{"compound": "cubic InNi3", "space_group": "Pm-3m", "system": "-1% [110] uniaxial strain", "method": "DFT (r2SCAN)", "min. optical phonon freq. at Γ (imag. as negative) [cm⁻¹]": 136.6}
{"compound": "YSc4InN6", "space_group": "P-3m1", "method": "DFT-LDA", "min. optical phonon freq. at Γ (imag. as negative) [cm⁻¹]": 85.11}
{"compound": "trigonal Ca2S3Y", "space_group": "P-3m1", "method": "DFT (r2SCAN)", "min. optical phonon freq. at Γ (imag. as negative) [cm⁻¹]": 119.8}
{"compound": "cubic Al2Hg", "space_group": "Fm-3m", "system": "lattice parameters set to AuAl2 values", "method": "DFT-LDA", "min. optical phonon freq. at Γ (imag. as negative) [cm⁻¹]": 254.8}
{"compound": "orthorhombic Co2Fe3Ni", "space_group": "Cmmm", "method": "DFT (PBEsol)", "min. optical phonon freq. at Γ (imag. as negative) [cm⁻¹]": 120.1}
{"compound": "orthorhombic Ag2AlNa2", "space_group": "Immm", "method": "DFT (r2SCAN)", "min. optical phonon freq. at Γ (imag. as negative) [cm⁻¹]": 64.50}
{"compound": "monoclinic CuNbO3", "space_group": "C2/m", "system": "biaxially strained by -2% in the (001) plane", "method": "hybrid DFT (HSE06)", "min. optical phonon freq. at Γ (imag. as negative) [cm⁻¹]": 43.88}
{"compound": "orthorhombic Mo2O8Zr", "system": "-1% [010] uniaxial strain", "method": "DFT (r2SCAN)", "min. optical phonon freq. at Γ (imag. as negative) [cm⁻¹]": 29.54, "average high-frequency dielectric constant": 3.475, "long-wavelength index of refraction (isotropic average)": 1.864}